First-principles data

monoclinic AlPt₃RbO₈ in Cm; DFT-r2SCAN; energy above the convex hull: 0.0 meV atom⁻¹; cohesive energy of the solid: 4.72 eV/atom; mass per unit volume: 8.87 g/cc; formation energy with SOC: -1.348 eV/atom
rhombohedral InB₆As₇ in R3; DFT-r2SCAN; m_e*: 0.33 mₑ
beta-FeP4 in C2/c, holes; r2SCAN + spin-orbit coupling (remark: The undoped crystal's own electrons and holes change the coefficient by 10 μV/K or more up to 10¹⁸ per cm³ at 900 K, and the second set's often at heavier doping and lower temperature too. Those values hang on the gap, and on giving electrons and holes the same relaxation time. r2SCAN usually makes a gap too narrow); highest power factor normalised by the relaxation time at 300 K: 15 ×10¹⁰ W/(m K² s); highest power factor normalised by the relaxation time at 600 K: 27 ×10¹⁰ W/(m K² s); highest power factor normalised by the relaxation time at 900 K: 32 ×10¹⁰ W/(m K² s)
Ga₀.₆₈₇₅In₀.₃₁₂₅P/gallium arsenide heterostructure, strained to Al₀.₃₁₂₅Ga₀.₆₈₇₅As (001); HSE06 + spin-orbit coupling; conduction band lineup (GaAs measured from Ga0.6875In0.3125P): -0.266 eV; valence band lineup (Ga0.6875In0.3125P measured from GaAs): -0.390 eV; calculated band gap E_g of Ga0.6875In0.3125P: 1.948 eV; calculated band gap E_g of GaAs: 1.293 eV
tetragonal FeNb₅ in P4/mmm; TASK; calculated band gap: 0.00 eV
magnesium selenide (100) covered by HfPdSn(100); r2SCAN+rVV10; ideal work of separation: 1.03 J m⁻²; minimum interfacial distance: 2.61 Å; interface dipole potential step ΔV: 0.39 eV
non-crystalline As₄₄In₁₈S₃₈; r2SCAN+rVV10 (remark: a learned potential made the glass); mean Born charge of As: 0.46 e; mean Born charge of In: 3.39 e; mean Born charge of S: -2.15 e
tetragonal AlPt₄Sc₂Si₃ in P-4m2, Scᵢ× defect, supercell of 40 atoms; r2SCAN+SOC; DOS within ~0.4 eV of E_F: 0.474 states/eV per atom
tetragonal CuRh₂Sc₃ in P4/mmm; DFT-r2SCAN; L* value: 73; redness (a*): 6; b* (CIELAB color): 17; chroma in the CIE L*a*b* colour space: 18
Ba3Ga2 in C2/c, (110) surface, 6.1 Å film; rev-vdW-DF2; calculated band gap: 0.00 eV
FeCu4Al5 in P4/mmm; DFT-r2SCAN; mean Fe Bader volume: 19.2 Å³; mean Cu Bader volume: 17.7 Å³; mean Al Bader volume: 7.3 Å³
Nb3GaC in Cmcm, Ti substituting for Nb (14-fold site), 1 in 18; r2SCAN+rVV10+SOC; DOS within ~0.4 eV of E_F: 0.430 states/eV per atom
BaSr3Ta4Ir4 in I4mm; DFT-r2SCAN; volume: 26.3 Å³/atom
GeS2 in I-42d, Au substituting for Ge, 1 in 10; DFT-r2SCAN; cell parameter a: 5.888 Å; c-axis lattice parameter: 8.476 Å; ⟨d_NN⟩ (dopant site, 4-fold coordination): 2.347 Å; volumetric strain based on volume per atom: 1.676 %
monoclinic In₂HgCu₂S₅ in Cm, Fe_Cu defect, lattice site 2a (0 0 0), growth environment most favourable for its incorporation; r2SCAN with HSE06 band edges (remark: further charges may be stable); defect formation energy at the valence band maximum (q = +2): 0.05 eV; defect formation energy at the valence band maximum (q = +1): 0.09 eV
ZnInPS in R3m, at 600 K; DFT-r2SCAN; cubic anharmonic force as a percentage of the harmonic force at classical thermal displacements: 27; percent of heat-carrying phonon scattering due to four-phonon processes: 25; percentage of κ_lat carried by phonon coherences: 2